Computed values

Calculations on monoclinic PdV2F12 [P21] with r2SCAN+U+rVV10 yield a unit cell volume of 371.1 Å³, a number of atoms in the cell of 30 and a volume per atom of 12.37 Å³.
Calculations on tetragonal gallium(III) antimonide (GaSb) [I-4m2] with PBE+D3(BJ)-ATM yield a unit-cell volume (Z = 2) of 115.6 Å³ and a volume per atom of 28.90 Å³.